First-principles data

| Compound | Symmetry | Functional | Result |
|---|---|---|---|
| Hf7Re(P2O7)8 | P1 | DFT-r2SCAN | volume of the conventional unit cell (Z = 1) 1158 Å³; volume per atom 14.47 Å³ |
| Ra2GaPN4 | I-4 | DFT-r2SCAN | unit cell volume (Z = 2) 251.0 Å³ |